Computed values

At the DFT (PBEsol) level, the (110) surface of AgCaBa₄ in P4/mmm (8.7 Å film) shows a γ_surf of 0.40 J m-2.
At the r2SCAN+rVV10 level, Ti₃Pb₂O₈ in C2/m shows a C11 of 90.5 GPa, a C12 of 59.9 GPa, a C13 of 64.8 GPa, a C22 of 231 GPa, a C23 of 96.6 GPa and a C33 of 206 GPa.